{"compound": "Cs2La2ZnCdSe6", "space_group": "Amm2, No. 38", "method": "r2SCAN", "lowest q = 0 optical phonon frequency ν_opt (minus sign if imaginary) [1/cm]": 29.50, "⟨ε∞⟩": 4.797, "zero-frequency electronic refractive index (directional average)": 2.190}
{"compound": "CoGaGe", "space_group": "P4/nmm, No. 129", "method": "PBEsol", "plasma energy ħω_p per spin [eV]": 2.8, "density of states at the Fermi level per spin [per eV per atom]": 0.18, "electron-phonon coupling strength for carriers of either spin": 0.34, "transport e-ph coupling strength for each spin direction": 0.35}